Computed values

We ran r2SCAN meta-GGA on ordered Mg<sub>0.25</sub>Zn<sub>0.75</sub>O (P-43m) and found that its energy of formation is -1.94 eV/atom.
When substitutional vanadium on the aluminum site in Ba<sub>2</sub>CaAl<sub>2</sub>P<sub>4</sub> (C2/m) is calculated with r2SCAN+rVV10 with HSE06 band edges, the unpaired electrons (charge +2) is 0.00, the unpaired electrons (charge +1) is 1 and the unpaired electrons (charge 0) is 2.